1. MnFe7 (space group I4/mmm): r2SCAN shear modulus G 71.2 GPa, elastic modulus 186 GPa, ν 0.30, theoretical density 7.59 g/cc, bulk modulus −V(∂P/∂V) 158 GPa, universal anisotropy index A^U 1.6
2. Ti6BiN (space group R-3m): r2SCAN theoretical E_g 0.00 eV
3. Hf3TiRu2 (space group Amm2): HSE06 average DOS within approximately ±0.2 eV of the Fermi level 0.625 states/eV per atom
4. C12H14N4 (space group P-1): r2SCAN+rVV10 energy above the convex hull 167 meV/atom, E_coh 4.86 eV/atom, theoretical density 1.51 g/cc
5. Sr5Rh2Sb (space group I4/mcm): r2SCAN spontaneous magnetization 0.027 T, spin polarisation P(E_F) 22 %
6. RaMnI4 (space group I41/amd): r2SCAN+U+rVV10 electric field gradient V_zz at I 22.4 ×10²¹ V/m², I-site field-gradient asymmetry parameter 0.57, magnitude of the I quadrupole coupling constant 373 MHz, position of the highest-frequency peak in the iodine NQR spectrum 106 MHz
7. Na3Ca2US6 (space group C2/m): r2SCAN energy above the convex hull 0.0 meV/atom, E_coh 4.45 eV/atom, theoretical density 3.49 g/cc, E_form (SOC) -1.913 eV/atom
8. CaBeAsF (space group P4/nmm): diffusion Monte Carlo on cohesion (with LDA's fixed nodes) atomisation energy per atom calculated with diffusion QMC 4.29 eV/atom
9. NaSe (space group C2/m), on the lattice of NaS: LC-ωPBE theoretical lowest direct bandgap 7.073 eV
10. NbFe4Al8 (space group I4/mmm): r2SCAN bulk modulus B_0 132 GPa
11. R-3m KTbS2(0001) on R-3m BaSiF6(11-20): r2SCAN+rVV10 with HSE06 band edges (remark: 4f levels left out) valence band step from the substrate to the film 7.75 eV, conduction band step from the substrate to the film 0.573 eV
12. Hg3O2Cl2 (space group P21/c): HSE06 + SOC n_i at 900 K 3.5e+16 per cm³